Simulation summary

PBEsol, harmonic, at constant volume predicts that NbBe2B2 in I4/mmm has a vibrational heat capacity at 298 K from PBEsol harmonic phonon calculations of 79.5 J/(mol K).
PBEsol, harmonic, at constant volume predicts that CoRbCsH5 in P21/m has a vibrational heat capacity at 298 K from PBEsol harmonic phonon calculations of 110.4 J/(mol K).
PBEsol, harmonic, at constant volume predicts that Pd2ThGe2 in I4/mmm (element: Ge) has a vibrational heat capacity at 298 K from PBEsol harmonic phonon calculations of 119.5 J/(mol K).
PBEsol, harmonic, at constant volume gives BiPbNi3S2 in R-3m a vibrational heat capacity at 298 K from PBEsol harmonic phonon calculations of 162.4 J/(mol K).
PBEsol, harmonic, at constant volume predicts that InLaBr4 in I41/amd has a vibrational heat capacity at 298 K from PBEsol harmonic phonon calculations of 147.0 J/(mol K).
PBEsol, harmonic, at constant volume gives PdDySb in P63mc a vibrational heat capacity at 298 K from PBEsol harmonic phonon calculations of 72.6 J/(mol K).
PBEsol, harmonic, at constant volume gives HgSrSbH in P-3m1 (element: Sr) a vibrational heat capacity at 298 K from PBEsol harmonic phonon calculations of 83.2 J/(mol K).
PBEsol, harmonic, at constant volume gives Li7B2 in P-6m2 a vibrational heat capacity at 298 K from PBEsol harmonic phonon calculations of 177.3 J/(mol K).
PBEsol, harmonic, at constant volume predicts that NpUSe5 in P42mc has a vibrational heat capacity at 298 K from PBEsol harmonic phonon calculations of 168.7 J/(mol K).
PBEsol, harmonic, at constant volume gives RhRuSb2 in P21/m (element: Sb) a vibrational heat capacity at 298 K from PBEsol harmonic phonon calculations of 94.8 J/(mol K).
PBEsol, harmonic, at constant volume predicts that BaTa2O6 in P-31m has a vibrational heat capacity at 298 K from PBEsol harmonic phonon calculations of 172.8 J/(mol K).
PBEsol, harmonic, at constant volume predicts that Ca5Ga3 in I4/mcm has a vibrational heat capacity at 298 K from PBEsol harmonic phonon calculations of 192.8 J/(mol K).
PBEsol, harmonic, at constant volume predicts that NdZn2 in Imma has a vibrational heat capacity at 298 K from PBEsol harmonic phonon calculations of 72.6 J/(mol K).
PBEsol, harmonic, at constant volume gives Co2TbSi2 in I4/mmm a vibrational heat capacity at 298 K from PBEsol harmonic phonon calculations of 108.0 J/(mol K).
PBEsol, harmonic, at constant volume gives Nb2TiGe2 in P4/mbm (element: Ge) a vibrational heat capacity at 298 K from PBEsol harmonic phonon calculations of 114.0 J/(mol K).
PBEsol, harmonic, at constant volume predicts that CsCaLaTe3 in Cmcm (element: Cs) has a vibrational heat capacity at 298 K from PBEsol harmonic phonon calculations of 146.4 J/(mol K).
PBEsol, harmonic, at constant volume gives Ta2MoH2 in Imm2 (element: H) a vibrational heat capacity at 298 K from PBEsol harmonic phonon calculations of 75.5 J/(mol K).
PBEsol, harmonic, at constant volume gives CuAlTe2 in I-42d (element: Te) a vibrational heat capacity at 298 K from PBEsol harmonic phonon calculations of 93.6 J/(mol K).
PBEsol, harmonic, at constant volume predicts that ZrHf in P-6m2 has a vibrational heat capacity at 298 K from PBEsol harmonic phonon calculations of 48.4 J/(mol K).
PBEsol, harmonic, at constant volume gives PtPdMg2 in I4/mmm a vibrational heat capacity at 298 K from PBEsol harmonic phonon calculations of 92.0 J/(mol K).
PBEsol, harmonic, at constant volume predicts that Sn3Ca in Pm-3m has a vibrational heat capacity at 298 K from PBEsol harmonic phonon calculations of 97.6 J/(mol K).
PBEsol, harmonic, at constant volume predicts that GaPtTm in Pnma has a vibrational heat capacity at 298 K from PBEsol harmonic phonon calculations of 72.3 J/(mol K).
PBEsol, harmonic, at constant volume predicts that Ir2NiW in Cmcm (element: Ni) has a vibrational heat capacity at 298 K from PBEsol harmonic phonon calculations of 94.8 J/(mol K).
PBEsol, harmonic, at constant volume predicts that Cu2SmBaO5 in P4/mmm has a vibrational heat capacity at 298 K from PBEsol harmonic phonon calculations of 191.7 J/(mol K).
PBEsol, harmonic, at constant volume predicts that Pd2TbGe2 in I4/mmm has a vibrational heat capacity at 298 K from PBEsol harmonic phonon calculations of 119.0 J/(mol K).
PBEsol, harmonic, at constant volume gives CuYSi in P63/mmc a vibrational heat capacity at 298 K from PBEsol harmonic phonon calculations of 69.0 J/(mol K).
PBEsol, harmonic, at constant volume predicts that Pd2LaGe2 in I4/mmm (element: Ge) has a vibrational heat capacity at 298 K from PBEsol harmonic phonon calculations of 120.0 J/(mol K).
PBEsol, harmonic, at constant volume predicts that YSc2UO6 in Pmc21 has a vibrational heat capacity at 298 K from PBEsol harmonic phonon calculations of 205 J/(mol K).
PBEsol, harmonic, at constant volume predicts that B2 AuEr has a vibrational heat capacity at 298 K from PBEsol harmonic phonon calculations of 49.2 J/(mol K).
PBEsol, harmonic, at constant volume gives PtGeSe in Pca21 (element: Ge) a vibrational heat capacity at 298 K from PBEsol harmonic phonon calculations of 69.9 J/(mol K).
PBEsol, harmonic, at constant volume gives Rh2LiSb in Fm-3m (element: Sb) a vibrational heat capacity at 298 K from PBEsol harmonic phonon calculations of 89.6 J/(mol K).
PBEsol, harmonic, at constant volume gives HgMg2Ca2 in I4/mmm a vibrational heat capacity at 298 K from PBEsol harmonic phonon calculations of 120.0 J/(mol K).